Calculated properties

- MnFePtPd (P4mm): MACE-MPA-0 (machine-learned potential) (remark: not the ground state) volume of the unit cell (4 atoms) 58.90 Å³, volume per atom 14.72 Å³
- HgPbTe$_{2}$ (R$\bar{3}$m): PET-OMAD-S (machine-learned potential) volume of the unit cell (hexagonal axes, 12 atoms) 360.0 Å³
- Pd$_{3}$Au (I4/mmm): AM05 volume of the unit cell 120.5 Å³, number of atoms in the cell 8
- Bi$_{2}$FeO$_{7}$Se$_{2}$Cl$_{3}$ (P2$_{1}$/m): r²SCAN+U+rVV10 volume of the unit cell 498.6 Å³, number of atoms in the cell 30
- In4NP2As (Pmm2): GFN1-xTB (tight binding) volume of the unit cell (Z = 1) 193.2 Å³, volume per atom 24.15 Å³
- NiPtFe (Imm2): PBE volume of the unit cell (Z = 2) 77.79 Å³
- CaNa$_{2}$O$_{2}$ (Cc): r²SCAN volume of the unit cell (Z = 4) 296.6 Å³, volume per atom 14.83 Å³
- Cu$_{2}$Pt$_{4}$IrRh$_{2}$ (C2/m): r²SCAN+rVV10 volume of the unit cell 251.3 Å³, number of atoms in the cell 18
- Be$_{3}$SeTe$_{2}$ (Cc): PET-MAD-S 1.6 (machine-learned potential) volume of the unit cell 496.9 Å³, number of atoms in the cell 24
- Rh2Co3Ni (C2/m): r²SCAN volume of the unit cell (Z = 2) 144.2 Å³
- Pt$_{3}$PdS$_{4}$ (Cmmm): HSEsol volume of the unit cell 291.2 Å³, number of atoms in the cell 16
- Cu$_{2}$LuCeO$_{2}$S$_{2}$ (P4mm): r²SCAN volume of the unit cell (8 atoms) 123.5 Å³
- ZnNiFeV (F$\bar{4}$3m): r²SCAN volume of the unit cell (16 atoms) 189.6 Å³
- CS$_{2}$ (Cmce): r²SCAN+D4 volume of the unit cell 313.3 Å³, number of formula units Z 4
- Ga$_{5}$Pd$_{3}$Y$_{2}$ (Ibam): r²SCAN volume of the unit cell 728.0 Å³, number of formula units Z 4
- AlGa$_{5}$As$_{2}$Sb$_{4}$ (C2): PBEsol volume of the unit cell (Z = 2) 637.8 Å³
- In$_{2}$Ba (P6$_{3}$/mmc): LDA volume of the unit cell 182.9 Å³, number of atoms in the cell 6
- AlScF$_{6}$ (Fm$\bar{3}$m): PET-MAD-S 1.6 (machine-learned potential) volume of the unit cell (Z = 4) 445.9 Å³, volume per atom 13.94 Å³
- C12H8Br2AuN4 (P-1): rVV10 volume of the unit cell (Z = 1) 340.5 Å³
- InAlN2 (R-3m): LDA volume of the unit cell (hexagonal axes, 12 atoms) 123.3 Å³
- SrCa2WO6 (R3): HSE06 volume of the unit cell (hexagonal axes, 30 atoms) 412.2 Å³
- Cd$_{4}$Se$_{3}$S (Cm): PET-OMAD-S (machine-learned potential) volume of the unit cell 436.3 Å³, number of atoms in the cell 16
- 2H-ZnSe: PBE+D3(BJ) volume of the unit cell (4 atoms) 91.14 Å³
- Hf$_{2}$TaS$_{4}$TeSe (Cm): rVV10 volume of the unit cell (Z = 2) 427.1 Å³
- Tl2OsCl3Br3 (Fmm2): MACE-MPA-0 (machine-learned potential) volume of the unit cell 1121 Å³, number of formula units Z 4
- AgBSe$_{2}$ (I$\bar{4}$2d): r²SCAN volume of the unit cell 305.7 Å³, number of atoms in the cell 16
- Cu$_{2}$Zn$_{3}$O$_{4}$Cl$_{2}$ (I4/mmm): rev-vdW-DF2 volume of the unit cell 268.7 Å³, number of formula units Z 2, volume per atom 12.21 Å³
- SnTiZr$_{2}$Te$_{8}$ (P2/m): MACE-MPA-0 (machine-learned potential) volume of the unit cell (12 atoms) 400.4 Å³
- MgSn$_{4}$S$_{5}$ (R$\bar{3}$m): r²SCAN volume of the unit cell (hexagonal axes, 30 atoms) 698.7 Å³, volume per atom 23.29 Å³
- orthorhombic AlGdO$_{3}$: PBEsol volume of the unit cell 206.2 Å³, number of atoms in the cell 20
- HgPb$_{3}$Te$_{4}$ (P4/mmm): SCAN volume of the unit cell 261.5 Å³, number of atoms in the cell 8
- CsTbCdSe3 (Cmcm): SCAN volume of the unit cell 762.5 Å³, number of formula units Z 4, volume per atom 31.77 Å³